B2CoMo2 (space group Immm, orthorhombic) by r²SCAN -> cell volume V (10 atoms) 101.3 Å³
GaMnRh2 (space group Fm-3m, cubic) by GGA-PBEsol -> unit-cell volume 212.6 Å³, number of formula units Z 4